Simulation summary

formula  space group  system  method  remark  result
NiPd6Ga2  Fmmm, no. 69  -  r²SCAN  -  plasma frequency 4.07 eV; root-mean-square Fermi velocity 4.90 ×10⁵ m/s; product of resistivity and mean free path 15.8 ×10⁻¹⁶ Ω m²; minimum plasma frequency 3.78 eV; maximum plasma energy ħω_p 4.56 eV; best-axis ρλ 12.8 ×10⁻¹⁶ Ω m²
WNCl3  P-1, no. 2  -  r2SCAN+rVV10  -  monolayer electron affinity χ 5.60 eV; layer thickness between outermost atomic planes 5.98 Å; bulk interlayer spacing 6.74 Å; closest atomic contact between neighboring layers 3.39 Å
Cs2CdS2  Ibam, no. 72  -1.6% (010) biaxial strain  MACE-MPA-0 (machine-learned potential)  -  cell volume per atom 35 A^3/atom
Mn3In2F8  C2/m, no. 12  -  r2SCAN+U+rVV10  -  linear pressure coefficient of E_g -154 meV/GPa; computed volume deformation potential of the band gap a_V 2.57 eV; computed direct band gap deformation potential ∂E_g,dir/∂ln V 2.16 eV; d ln M/d ln V 0.01; B 16.7 GPa
a-Hf-Al-O (cation ratio Hf:Al = 55:45)  -  -  r2SCAN+rVV10  a learned potential made the glass  dens. 7.236 g/cm3; elastic modulus 162.660 GPa; average coordination number of the cations 5.650; mean bond length 1.997 Å; E_form -3.515 eV per atom
KGeNbO5  Pnma, no. 62  -  r2SCAN+rVV10  -  crystallographic density D_x 4.40 g/cm3; energy above the convex hull of competing phases 77 meV atom⁻¹; atomisation energy per atom 5.66 eV per atom
InTaO4  Pnc2, no. 30  T/K = 600  r²SCAN  -  intragranular κ_lat along the a axis (grain size 100 nm) 4.4 W/mK; lattice thermal conductivity along the b axis within a single 100 nm grain 3.9 W/mK; phonon thermal conductivity in the c direction inside one 100 nm grain 3.3 W/mK
CaY3Au2  Pmc21  (010) surface  r²SCAN  -  adsorption energy E_ads of H at the r2SCAN level -0.89 eV; adsorption energy E_ads of Cl at the r2SCAN level -3.39 eV; E_ads(H) − E_ads(Cl) (r2SCAN) 2.50 eV
MnTi(BO3)2  R-3  at 600 K  r2SCAN+U  -  median mean free path Λ of thermal energy carriers 9.7 nm; median v_g (heat carriers) 4.1 km/s; median lifetime of heat-carrying phonons 2.1 ps
Zr2TiC3  P-3m1  -  r²SCAN  -  E_f -0.9 eV per atom
Cs2MgCrS4  Fddd, no. 70  -  r2SCAN+rVV10 shifted to the HSE06 gap  -  n (E ∥ a, λ = 589 nm) 2.25; real part of the refractive index for E ∥ b at 589 nm 2.17; n (E ∥ c, λ = 589 nm) 2.16
MoFe3Pt12  P4/mmm, no. 123  -  r²SCAN  -  principal EFG component V_zz at the Mo site -1.47 ×10²¹ V/m²; absolute value of eQV_zz/h at the molybdenum nucleus 0.784 MHz; max. NQR freq. (Mo) 0.232 MHz